Calculated properties

[HSE06+SOC] Zn0.25Mg0.75Se/ZnS0.3125Te0.6875 on InP(001): CBO (second layer − the first layer) = -0.030 eV, VBO (first layer − the second layer) = -1.326 eV, computed Eg(first layer) = 3.108 eV, computed Eg(second layer) = 1.752 eV
[HSE06+SOC] InxGa1−xP (x = 0.375)–GaAs1−xPx (x = 0.25) heterointerface, coherently strained to (001)-oriented GaAs: CBO (second layer − the first layer) = -0.0880 eV, VBO (first layer − the second layer) = -0.357 eV, computed Eg(first layer) = 1.95 eV, computed Eg(second layer) = 1.51 eV
[HSE06+SOC] Si1−xGex (x = 0.90625)–Si1−xGex (x = 0.15625) heterointerface, coherently strained to (001)-oriented Si0.375Ge0.625: CBO (second layer − the first layer) = -0.590 eV, VBO (first layer − the second layer) = 0.553 eV, computed Eg(first layer) = 0.802 eV, computed Eg(second layer) = 0.765 eV
[HSE06+SOC] Zn0.75Cd0.25Se0.625Te0.375/Hg0.375Zn0.625Se0.4375Te0.5625 on CdS0.5625Te0.4375(001): CBO (second layer − the first layer) = -0.387 eV, VBO (first layer − the second layer) = -0.198 eV, computed Eg(first layer) = 1.426 eV, computed Eg(second layer) = 0.841 eV
[HSE06+SOC] ZnxMg1−xS (x = 0.1875)–GaAs1−xPx (x = 0.375) heterointerface, coherently strained to (110)-oriented GaAs0.625P0.375 (remark: this method failed a lab check: barrier for electrons): CBO (second layer − the first layer) = -0.117 eV
[HSE06+SOC] Ge/Si0.78125Ge0.21875 on Si0.3125Ge0.6875(001): CBO (second layer − the first layer) = -0.538 eV, VBO (first layer − the second layer) = 0.584 eV, computed Eg(first layer) = 0.699 eV, computed Eg(second layer) = 0.746 eV
[HSE06+SOC] GaP–AlP heterointerface, coherently strained to (001)-oriented GaP: CBO (second layer − the first layer) = -0.613 eV, VBO (first layer − the second layer) = 0.599 eV, computed Eg(first layer) = 2.218 eV, computed Eg(second layer) = 2.204 eV [lab value: the interface of AlP with GaP (zincblende): valence band offset 0.55 eV (GaP's edge is the higher)]
[HSE06+SOC] In0.1875Ga0.8125As0.625P0.125Sb0.25–MgSe heterointerface, coherently strained to (110)-oriented InP (remark: this method failed a lab check: barrier for electrons): CBO (second layer − the first layer) = 0.786 eV